{"compound": "Li2Sr8B20O36(B2O5)(OH)2", "space_group": "P-1", "method": "r2SCAN meta-GGA", "Li-site V_zz [×10²¹ V/m²]": 0.193, "Li-site field-gradient asymmetry parameter": 0.43, "absolute value of the nuclear quadrupole coupling constant of lithium [MHz]": 0.187, "highest-frequency Li NQR line [MHz]": 0.096, "H-site V_zz [×10²¹ V/m²]": 4.45, "H-site field-gradient asymmetry parameter": 0.04}
{"compound": "Zr3PdO", "space_group": "Cmcm, #63", "method": "r2SCAN meta-GGA", "remark": "metallic, and in good metals electrons carry most of the heat", "bulk modulus divided by modulus of rigidity": 2.37, "longitudinal speed of sound [km/s]": 5.69, "transverse speed of sound [km/s]": 2.96, "Debye velocity [km/s]": 3.31, "characteristic Debye temperature Θ [K]": 383, "minimal lattice thermal conductivity (k_min) [W/(m·K)]": 0.98}